DFT results

Calculations on Cs2Ca2P6O18·2H2O [P21/c] with DFT-r2SCAN yield a Cs 5p orbital occupancy per atom of 6.0, an occupied Cs 5p band centre relative to the VBM of -5.51 eV, a H 1s orbital occupancy per atom of 0.3, an occupied H 1s band centre relative to the VBM of -6.36 eV, a P 3p orbital occupancy per atom of 1.1 and an occupied P 3p band centre relative to the VBM of -5.25 eV.